Simulation summary

According to SevenNet-0 (machine-learned potential), Hf₂SrPbO₆ (P4/mmm, tetragonal) has a cell volume (Z = 1) of 142.6 Å³.
At the DFT-r2SCAN level, ZnNa₂Si₂O₆ (Fdd2, orthorhombic) shows a cell volume of 1125 Å³, a number of atoms in the cell of 88 and a volume per atom of 12.78 Å³.
At the HSE06+D3 level, iridium monoboride (IrB) (F-43m, cubic) shows a cell volume (Z = 4) of 99.28 Å³.
At the DFT (LDA) level, PtH₂Br₂ (Cmmm, orthorhombic) shows a cell volume (10 atoms) of 165.1 Å³ and a volume per atom of 16.51 Å³.
According to DFT-r2SCAN, CuScO (P-3) has a cell volume of 954.0 Å³, a number of formula units Z of 24 and a volume per atom of 13.25 Å³.
According to DFT-PBEsol, MgPo (F-43m) has a cell volume (8 atoms) of 291.0 Å³.
According to r2SCAN+U, low-temperature 4H-strontium manganese trioxide has a cell volume (40 atoms) of 467.2 Å³.
At the DFT-PBEsol level, PtNiCoSi₃ (Pm, monoclinic) shows a cell volume (12 atoms) of 146.6 Å³.